PET-MAD, harmonic (on a structure that the potential relaxed and DFT didn't) predicts that LaIrSiH₂ in P6₃/mmc, no. 194 (element: H) has a lowest Γ-point optical phonon frequency from a machine-learned potential (negative if imaginary) of 70 cm⁻¹, a highest Γ-point phonon frequency without LO-TO splitting (machine-learning potential) of 1826 cm⁻¹, a MLIP-predicted frequency of the softest cell-doubling mode (negative for an unstable mode) of 40 cm⁻¹, a frequency of the most unstable phonon mode with a machine-learned interatomic potential (negative, or 0 if all modes are stable) of 0 cm⁻¹, a highest phonon frequency from a machine-learned interatomic potential of 1829 cm⁻¹ and a mean phonon frequency ⟨ω⟩ (MLIP) of 523 cm⁻¹. PBEsol gives ZnGa2 in Fm-3m a mass density of 6.372 g/cc, a mean distance to the closest neighbouring atom of 2.588 Å, a lattice parameter along the a axis of 5.977 Å and an avg. NN distance at the Zn site (8 neighbors) of 2.588 Å. r²SCAN predicts that ZnSe₂S in Ama2, no. 40 has an average volume per atom of 26 Å3/atom. r²SCAN predicts that KMn₂Cr₂O₈ in Cm, no. 8 has a maximum magnetic moment on an individual atom of 2.56 Bohr magnetons, a saturation magnetization of 0.00 T and an energy gain of the FM state over the most stable alternative spin configuration of -11 meV per magnetic atom. PBE gives SrCuSn2 in Cmcm a formation energy of -0.4 eV per atom. r2SCAN+rVV10 gives BaAg₂As₄ in I4/mmm, no. 139 a mass density of 5.99 g/cc, a decomposition energy ΔEd (compound minus competing phases) of 192 meV per atom, a cohesive energy of the solid of 3.24 eV per atom and a density of states at the Fermi level of 0.29 per eV per atom. r2SCAN, averaged at 300 K predicts that Ra₂Pb(BO₃)₂ in C2/m, no. 12 has an average hole effective mass of 1.30 m0. r²SCAN predicts that Ra2PaSbO6 in R-3 has an average volume per atom of 18 Å3/atom. PBE predicts that Ca₄Be₅B₂N₈ in Cm, no. 8 (spin polarization neglected) has a formation energy of -1.0 eV per atom. r2SCAN+D4 predicts that Hf₃Te₂ in I4/mmm, no. 139 (wavelength: 633, thickness: 10) has a minimum principal-axis plasma energy ħω_p,min of 1.10 eV, a reflectance at 633 nm of 35 %, a plasmonic FOM (−Re ε/Im ε) at 633 nm of 0.00, a CIELAB lightness of 67, a red–green coordinate a* of -2 and a b* of -3. r2SCAN+rVV10 predicts that Rb2Pd3S4 in Fddd has an elastic shear modulus of 13 GPa and a modulus of elasticity of 34 GPa. r²SCAN gives BaBe2Cl6 in C2 a computed minimum vertical gap between the valence and conduction bands of 5.86 eV. PBE gives Ti4SiC5 in I4/m a mass density of 4.71 g/cc, a decomposition energy ΔEd (compound minus competing phases) of 286 meV per atom, a cohesive energy of the solid of 6.92 eV per atom and a density of states at the Fermi level of 0.16 per eV per atom. HSE06 predicts that Si₂SeS₃ in P222₁, no. 17 has a computed minimum vertical gap between the valence and conduction bands of 3.57 eV. r²SCAN gives U₂Mn₃Si in P6₃/mmc, no. 194 a mass density of 11.83 g/cc, a decomposition energy ΔEd (compound minus competing phases) of 9 meV per atom, a cohesive energy of the solid of 4.45 eV per atom and a density of states at the Fermi level of 1.11 per eV per atom. optB88-vdW gives KRu₂S₆ in Fd3̄m, no. 227 (under 8 GPa) a near-Fermi-level density of states (DOS, window half-width ≈ 0.4 eV) of 0.818 states/eV per atom. HSE06 predicts that LiCu₃S₂ in P4̄m2, no. 115 has a formation energy of -0.6 eV per atom. PBEsol gives β1-trinickel silicide (-0.8% [111] uniaxial strain) a lowest zone-centre optic mode frequency (negative when imaginary) of 208.8 cm⁻¹. GFN1-xTB (tight binding) gives AlGaP₂ in P4̄m2, no. 115 a mixing enthalpy with respect to F4̄3m AlP and F4̄3m GaP of -46.38 meV per atom. HSE06 gives Li₅AuO₄ in C2/m, no. 12 a computed minimum vertical gap between the valence and conduction bands of 3.78 eV. PBEsol gives the CoNiSi₂ (001) surface in P2₁, no. 4 (film thickness 4.4 Å) a work function of 4.8 eV. r2SCAN+rVV10 gives LiVWO₆ in R3, no. 146 a mass density of 5.82 g/cc and a cohesive energy of the solid of 5.99 eV per atom. PBEsol predicts that SrGaGeH in P3m1, no. 156 (biaxial ε∥ = +0.5%, (0001) plane) has a lattice parameter along the a axis of 4.219 Å, a unit-cell parameter c of 4.840 Å, a mass density of 5.141 g/cc, a mean distance to the closest neighbouring atom of 2.115 Å, a shortest H–neighbor distance in the first coordination shell of 1.745 Å and a d_max from H to its first coordination shell of 1.745 Å. PET-OMAD-S+D3(BJ) (machine-learned potential) gives a 2D slab of CdCl₂ (cadmium chloride) in P4̄m2, no. 115 (4L) a cleaving energy of 0.3 J/m².